## wurtz-stannite copper zinc silicon sulfide, calculated at 600 K
r2SCAN results
median mean free path of heat carriers: 86 nm
median group velocity vg of the heat carriers: 2.7 km s⁻¹
median relaxation time τ of the heat carriers: 25 ps

## Mg3(BO3)F3 (P63/m, No. 176), calculated at 300 K
r2SCAN results
median mean free path of heat carriers: 24 nm
median group velocity vg of the heat carriers: 3.9 km s⁻¹
median relaxation time τ of the heat carriers: 6.0 ps

## CrSbS4 (C2/m, No. 12), calculated at 600 K
r2SCAN+rVV10 results
median mean free path of heat carriers: 45 nm
median group velocity vg of the heat carriers: 3.3 km s⁻¹
median relaxation time τ of the heat carriers: 10 ps

## ZrAl8C7 (R-3m, No. 166), calculated at 300 K
r2SCAN results
median mean free path of heat carriers: 36 nm
median group velocity vg of the heat carriers: 4.7 km s⁻¹
median relaxation time τ of the heat carriers: 8.0 ps

## chalcopyrite beryllium silicon nitride, calculated at 300 K
r2SCAN results
median mean free path of heat carriers: 180 nm
median group velocity vg of the heat carriers: 6.5 km s⁻¹
median relaxation time τ of the heat carriers: 24 ps

## La2YScSe6 (P21/c, No. 14), calculated at 600 K
r2SCAN+rVV10 results
median mean free path of heat carriers: 4.0 nm
median group velocity vg of the heat carriers: 1.5 km s⁻¹
median relaxation time τ of the heat carriers: 2.6 ps

## Ag2InAlO4 (P-3m1, No. 164), calculated at 300 K
r2SCAN results
median mean free path of heat carriers: 40 nm
median group velocity vg of the heat carriers: 3.3 km s⁻¹
median relaxation time τ of the heat carriers: 13 ps

## Zn3MnSe4 (P-43m, No. 215), calculated at 600 K
r2SCAN results
median mean free path of heat carriers: 68 nm
median group velocity vg of the heat carriers: 2.3 km s⁻¹
median relaxation time τ of the heat carriers: 23 ps

## alpha-NaMnO2 (C2/m), at 600 K
r2SCAN+U results
median mean free path of heat carriers: 6.4 nm
median group velocity vg of the heat carriers: 3.9 km s⁻¹
median relaxation time τ of the heat carriers: 1.6 ps

## AgBi5Te8 (F-43m, No. 216), calculated at 300 K
r2SCAN+rVV10 results
median mean free path of heat carriers: 14 nm
median group velocity vg of the heat carriers: 0.88 km s⁻¹
median relaxation time τ of the heat carriers: 16 ps

## Co3NiSi8 (Pm-3m, No. 221), calculated at 600 K
r2SCAN results
median mean free path of heat carriers: 14 nm
median group velocity vg of the heat carriers: 4.0 km s⁻¹
median relaxation time τ of the heat carriers: 3.3 ps

## Zn2In2S5 (P63mc), at 600 K
r2SCAN+rVV10 results
median mean free path of heat carriers: 13 nm
median group velocity vg of the heat carriers: 2.1 km s⁻¹
median relaxation time τ of the heat carriers: 5.9 ps

## AgGeSiP3 (Cm, No. 8), calculated at 300 K
r2SCAN results
median mean free path of heat carriers: 190 nm
median group velocity vg of the heat carriers: 2.9 km s⁻¹
median relaxation time τ of the heat carriers: 64 ps

## monoclinic iron orthoniobate (P2/c, No. 13), calculated at 600 K
r2SCAN+U results
median mean free path of heat carriers: 9.8 nm
median group velocity vg of the heat carriers: 3.4 km s⁻¹
median relaxation time τ of the heat carriers: 2.6 ps

## RhOF (Pmmn, No. 59), calculated at 300 K
r2SCAN+rVV10 results
median mean free path of heat carriers: 97 nm
median group velocity vg of the heat carriers: 3.6 km s⁻¹
median relaxation time τ of the heat carriers: 20 ps

## AlAsTe (Pca21), at 600 K
r2SCAN results
median mean free path of heat carriers: 18 nm
median group velocity vg of the heat carriers: 2.4 km s⁻¹
median relaxation time τ of the heat carriers: 8.1 ps

## Li4SrN2 (I41/amd, No. 141), calculated at 300 K
r2SCAN results
median mean free path of heat carriers: 17 nm
median group velocity vg of the heat carriers: 3.3 km s⁻¹
median relaxation time τ of the heat carriers: 3.8 ps

## CePdBi (F-43m), at 600 K
r2SCAN+rVV10 results
median mean free path of heat carriers: 11 nm
median group velocity vg of the heat carriers: 1.8 km s⁻¹
median relaxation time τ of the heat carriers: 5.1 ps

## B20 nickel monosilicide, calculated at 300 K
r2SCAN results
median mean free path of heat carriers: 9.6 nm
median group velocity vg of the heat carriers: 2.9 km s⁻¹
median relaxation time τ of the heat carriers: 3.2 ps

## Cd4TeSe2S (I-42m, No. 121), calculated at 300 K
r2SCAN+rVV10 results
median mean free path of heat carriers: 160 nm
median group velocity vg of the heat carriers: 1.8 km s⁻¹
median relaxation time τ of the heat carriers: 81 ps

## SmMnSbO (P4/nmm, No. 129), calculated at 600 K
r2SCAN results
median mean free path of heat carriers: 10 nm
median group velocity vg of the heat carriers: 2.0 km s⁻¹
median relaxation time τ of the heat carriers: 5.5 ps

## Cu4TiTe4 (I-42m, No. 121), calculated at 300 K
r2SCAN results
median mean free path of heat carriers: 82 nm
median group velocity vg of the heat carriers: 1.9 km s⁻¹
median relaxation time τ of the heat carriers: 43 ps

## lithium orthogermanate (Li4GeO4) (Cmcm, No. 63), calculated at 600 K
r2SCAN results
median mean free path of heat carriers: 13 nm
median group velocity vg of the heat carriers: 3.9 km s⁻¹
median relaxation time τ of the heat carriers: 3.1 ps

## beta-magnesium arsenide (P-3m1, No. 164), calculated at 300 K
r2SCAN results
median mean free path of heat carriers: 8.9 nm
median group velocity vg of the heat carriers: 2.9 km s⁻¹
median relaxation time τ of the heat carriers: 2.6 ps

## Cd4OS3 (Pmn21), at 300 K
r2SCAN results
median mean free path of heat carriers: 74 nm
median group velocity vg of the heat carriers: 1.7 km s⁻¹
median relaxation time τ of the heat carriers: 43 ps

## Mn2AlCr3Se8 (R-3m, No. 166), calculated at 600 K
r2SCAN results
median mean free path of heat carriers: 48 nm
median group velocity vg of the heat carriers: 2.4 km s⁻¹
median relaxation time τ of the heat carriers: 17 ps

## La4Ti3O12 (R-3, No. 148), calculated at 300 K
r2SCAN results
median mean free path of heat carriers: 24 nm
median group velocity vg of the heat carriers: 3.0 km s⁻¹
median relaxation time τ of the heat carriers: 6.2 ps

## LaAcO2Te (I4mm, No. 107), calculated at 600 K
r2SCAN results
median mean free path of heat carriers: 12 nm
median group velocity vg of the heat carriers: 2.1 km s⁻¹
median relaxation time τ of the heat carriers: 6.2 ps

## apatite-type barium chloroarsenate, calculated at 300 K
r2SCAN results
median mean free path of heat carriers: 22 nm
median group velocity vg of the heat carriers: 2.2 km s⁻¹
median relaxation time τ of the heat carriers: 9.8 ps

## huntite-type thulium aluminum borate, calculated at 600 K
r2SCAN results
median mean free path of heat carriers: 7.0 nm
median group velocity vg of the heat carriers: 3.1 km s⁻¹
median relaxation time τ of the heat carriers: 2.0 ps

## Ca2PdNbO6 (P21/m, No. 11), calculated at 300 K
r2SCAN results
median mean free path of heat carriers: 26 nm
median group velocity vg of the heat carriers: 3.3 km s⁻¹
median relaxation time τ of the heat carriers: 6.8 ps

## monoclinic silicon arsenide, calculated at 600 K
r2SCAN+rVV10 results
median mean free path of heat carriers: 65 nm
median group velocity vg of the heat carriers: 2.5 km s⁻¹
median relaxation time τ of the heat carriers: 22 ps